We ran r2SCAN meta-GGA on orthorhombic LiZnTaO₄ [Imma, no. 74] and found that its unit cell volume is 306.9 Å³ and its number of atoms in the cell is 28.
We ran MACE-MPA-0 (a learned potential that was trained on PBE), at its own relaxed structure and not DFT's on tetragonal Nb₅Ga₃ [I4/mcm, no. 140] and found that its unit-cell volume (32 atoms) is 543.0 Å³.
We ran revTPSS on cubic SnCuGe [F4̄3m, no. 216] and found that its unit cell volume (Z = 4) is 224.2 Å³.
We ran r2SCAN meta-GGA on rhombohedral KClF₂ [R3̄m, no. 166] and found that its conventional cell volume (hexagonal axes, 12 atoms) is 274.3 Å³ and its volume per atom is 22.86 Å³.
We ran r2SCAN+rVV10 on HgNpGeI6 [P312] and found that its conventional cell volume (9 atoms) is 392.0 Å³.
We ran OFR2 on hexagonal Zr₃Ti₃Ge₂Si [P6̄2m, no. 189] and found that its unit cell volume (Z = 1) is 158.9 Å³.
When tetragonal Sc₄AsSe₃ [I4/mmm, no. 139] is calculated with SevenNet-0 (machine-learned potential), the unit-cell volume is 331.9 Å³ and the number of formula units Z is 2.
We ran r2SCAN+D4 on cubic LaV₂Al₂₀ [Fd3̄m, no. 227] and found that its unit-cell volume is 3008 Å³, its number of formula units Z is 8 and its volume per atom is 16.35 Å³.
We ran PET-OMAD-S (machine-learned potential) on L12 AuCu3 [Pm-3m] and found that its cell volume is 51.11 Å³, its number of atoms in the cell is 4 and its volume per atom is 12.78 Å³.
When cubic TlNdS₂ [Fd3̄m, no. 227] is calculated with r2SCAN meta-GGA, the unit cell volume is 1789 Å³, the number of formula units Z is 16 and the volume per atom is 27.95 Å³.
When orthorhombic HfZr₃P₃O [Immm, no. 71] is calculated with DFT (PBEsol), the conventional cell volume is 522.1 Å³ and the number of atoms in the cell is 32.
When orthorhombic TaPd₅ [Cmmm, no. 65] is calculated with r2SCAN meta-GGA, the volume of the unit cell (12 atoms) is 182.0 Å³.